DFT results

CaIrGe2 (space group Immm) was studied in r2SCAN meta-GGA, where its permittivity at 633 nm (ε1) equals -1.9 and its permittivity at 633 nm (ε2) equals 14. Within RPBE, PtPdB(110) surface (space group P2<sub>1</sub>2<sub>1</sub>2<sub>1</sub>) is found to have an adsorption energy of H by RPBE of -0.34 eV. Within r2SCAN+rVV10 with HSE06 band edges, a Cl vacancy (V<sub>Cl</sub>) in rubidium cadmium trichloride (space group Pnma) (site 4c at 0.33 0.25 0.5, in the growth that favours it most) is found to have a formation energy with Fermi level at valence band top (charge +1) of -2.29 eV, a formation energy with Fermi level at valence band top (charge 0) of 1.77 eV and a formation energy with Fermi level at valence band top (charge -1) of 5.06 eV. Within r2SCAN+rVV10, a 2D form of Pt<sub>3</sub>Zr<sub>2</sub>Se<sub>10</sub> (space group C2/m) (2 layers) is found to have a cleavage energy of 0.4 J/m2. Within r2SCAN+U shifted to the HSE06 gap, NiSb<sub>2</sub>O<sub>4</sub> (space group P4<sub>2</sub>/mbc) is found to have a refractive index at long wavelengths of 2.14, an electronic permittivity of 4.57, a refractive index at 589 nm of 2.22, a birefringence at long wavelengths of 0.038, a birefringence at 589 nm of 0.049 and a Abbe number of 18. Within r2SCAN meta-GGA, TaCa<sub>6</sub>O<sub>8</sub> (space group Fm-3m) is found to have a colour CIELAB (L*) of 27, a colour CIELAB (a*) of -4, a colour CIELAB (b*) of -11 and a colour CIELAB (C*) of 11. InCsGeCl<sub>6</sub> (space group P312) was studied in r2SCAN+rVV10 shifted to the HSE06 gap, where its refractive index at long wavelengths equals 1.78, its electronic permittivity equals 3.15, its refractive index at 589 nm equals 1.82, its birefringence at long wavelengths equals 0.022, its birefringence at 589 nm equals 0.025 and its Abbe number equals 25. Within SCAN, bismuth orthoniobate (space group Cmc2<sub>1</sub>) is found to have a density of 5.59 g/cm³. When BiNbO4 (phase not stated) is measured, the density is 7.297 g/cm³ (from XRD lattice parameters). Ba5Mg4Ga (space group P4/mmm) was studied in r2SCAN meta-GGA, where its states at the Fermi level equals 0.75 per eV per atom. Within r2SCAN+rVV10, BaAsSe<sub>2</sub>F (space group P-1) is found to have a volume of 26 Å³/atom. Within r2SCAN meta-GGA, ZnPdNiCa<sub>2</sub> (space group Imm2) is found to have a resistivity times mean free path along worst axis of 17.7 ×10⁻¹⁶ Ω m². Within r2SCAN meta-GGA, Al<sub>4</sub>Au<sub>7</sub>Y<sub>3</sub> (space group C2/m) is found to have a resistivity times mean free path along worst axis of 29.2 ×10⁻¹⁶ Ω m². LiGeBO<sub>4</sub> (space group I-4) was studied in r2SCAN meta-GGA, where its shear modulus equals 63 GPa and its Young's modulus equals 156 GPa. Within r2SCAN meta-GGA, Am<sub>2</sub>CoRaS<sub>5</sub> (space group I4/mcm) is found to have a field gradient Vzz (Ra) of -8.44 ×10²¹ V/m², a field gradient's asymmetry (Ra) of 0.00, a field gradient Vzz (Co) of -8.48 ×10²¹ V/m², a field gradient's asymmetry (Co) of 0.00, a quadrupole coupling size (Co) of 86.1 MHz and a highest NQR line (Co) of 18.5 MHz. Within r2SCAN meta-GGA, CuRbH<sub>2</sub>F<sub>8</sub> (space group C2/m) is found to have a field gradient Vzz (Rb) of 3.63 ×10²¹ V/m², a field gradient's asymmetry (Rb) of 0.90, a quadrupole coupling size (Rb) of 11.7 MHz, a highest NQR line (Rb) of 6.60 MHz, a field gradient Vzz (Cu) of 1.07 ×10²¹ V/m² and a field gradient's asymmetry (Cu) of 0.62. Within DD-RSH-CAM, a Sb vacancy (V<sub>Sb</sub>) in NdBa<sub>2</sub>SbO<sub>6</sub> (space group R-3) (remark: further charges may be stable; 4f levels left out) is found to have a transition level above valence band (+3/+1) of 2.75 eV, a transition level below conduction band (+3/+1) of 4.39 eV, a transition level above valence band (+1/-1) of 2.92 eV and a transition level below conduction band (+1/-1) of 4.22 eV. Within r2SCAN meta-GGA, a neutral N vacancy (Vac<sub>N</sub>) (site 3 of 4) in W<sub>3</sub>V<sub>3</sub>N<sub>4</sub> (space group P4mm) (40-atom cell, from the pure elements) is found to have a formation energy of 0.6 eV. Within DFT (PBEsol), MgLuF<sub>5</sub> (space group C2/c) is found to have a formation energy of -3.8 eV/atom. Al5C3N (space group P63mc) was studied in r2SCAN meta-GGA, where its distance to the next valence band equals 0.00 eV. Ge<sub>2</sub>Sb<sub>2</sub>Te<sub>5</sub> (0001)/CaF<sub>2</sub> (111) was studied in r2SCAN+rVV10, where its work of separation equals 0.21 J/m², its shortest distance across equals 3.19 Å and its interface dipole equals 0.22 eV. Zn<sub>5</sub>Rh<sub>6</sub>P (space group Immm) was studied in r2SCAN meta-GGA, where its states at the Fermi level per eV per atom of its element (Rh 4d) equals 0.43, its states at the Fermi level per eV per atom of its element (Zn 3d) equals 0.012 and its states at the Fermi level per eV per atom of its element (P 3p) equals 0.14. Within DFT (PBEsol), CoMn<sub>2</sub>Ge (space group F-43m) (+1.5% uniaxial strain along [001]) (remark: doubtful) is found to have a theoretical band gap of 0.0 eV. RhAuSe<sub>2</sub> (space group R-3m) was studied in r2SCAN meta-GGA, where its hole mass (in the ab plane) equals 1.5 m_e and its hole mass (along c) equals 0.57 m_e. Within r2SCAN meta-GGA, the Ge–Sb complex (Ge<sub>Si</sub>–Sb<sub>Si</sub>) in c-elemental silicon is found to have a lowest energy found relative to the nearest pair (charge +1, 3.85 Å apart) of 0.02 eV, a lowest energy found relative to the nearest pair (charge +1, 4.52 Å apart) of 0.01 eV and a lowest energy found relative to the nearest pair (charge +1, 5.45 Å apart) of 0.01 eV.